First-principles data

r²SCAN+U predicts that triclinic CrSn2O5 (chromium tin oxide) (P-1) has a magnetization M of 0.00 Bohr magnetons per atom.
r²SCAN + spin-orbit coupling gives electron carriers in tetragonal MgAl2SiN4 (I-42m) a peak τ-scaled power factor σS²/τ at 600 K under the constraint abs(S) ≥ 100 μV K⁻¹ of 7.5 ×10¹⁰ W/(m K² s) and a peak τ-scaled power factor σS²/τ at 900 K under the constraint abs(S) ≥ 100 μV K⁻¹ of 16 ×10¹⁰ W/(m K² s).